AlRu$_3$Ta$_4$ (#123) by SCAN+rVV10 => unit cell volume 126.3 Å³, number of formula units Z 1